Compound & Functional & Remark & Δt (thickness added to the stack) [Å] \\
\hline
amorphous SiO2/largely crystalline HfO2 with an oxide layer of V & r2SCAN & a learned potential made the glass & 3.672 \\